Calculated properties

- PdZr<sub>2</sub>Sb<sub>3</sub> (P-4m2): r2SCAN+SOC conventional cell volume (6 atoms) 135.3 Å³
- sodium triniobate (Ia-3): HSE conventional cell volume (Z = 8) 1022 Å³, volume per atom 10.65 Å³
- MgBe2Al(PO4)3 (C2): HSE conventional cell volume 454.5 Å³, number of atoms in the cell 38
- Al<sub>3</sub>Ga<sub>5</sub>Te<sub>3</sub>Se<sub>5</sub> (P3m1): rev-vdW-DF2 conventional cell volume 435.5 Å³, number of formula units Z 1
- V<sub>2</sub>TiCaO<sub>8</sub> (I-4m2): r2SCAN+D3(BJ) conventional cell volume 281.1 Å³, number of formula units Z 2, volume per atom 11.71 Å³
- AlZnCoRh (F-43m): SevenNet-l3i5 (machine-learned potential) conventional cell volume 206.5 Å³, number of atoms in the cell 16, volume per atom 12.90 Å³
- GaIn<sub>2</sub>N<sub>2</sub>As (Imm2): PET-MAD-S 1.6 (machine-learned potential) conventional cell volume 210.2 Å³, number of formula units Z 2
- CuNa<sub>2</sub>RbO<sub>2</sub> (Pnnm): r²SCAN conventional cell volume (Z = 2) 213.0 Å³
- V<sub>3</sub>NiO<sub>8</sub> (P1): r2SCAN+U conventional cell volume (Z = 1) 136.9 Å³, volume per atom 11.41 Å³
- AuCoMn<sub>2</sub> (P4/mmm): CHGNet 0.3.0 (machine-learned potential) (remark: not the ground state) conventional cell volume (Z = 1) 56.26 Å³
- CoLa<sub>2</sub>O<sub>4</sub> (Cmce): GGA-PBEsol conventional cell volume 361.3 Å³, number of formula units Z 4
- GaInO<sub>3</sub> (I4/mcm): MACE-MPA-0 (machine-learned potential) conventional cell volume 225.3 Å³, number of atoms in the cell 20, volume per atom 11.26 Å³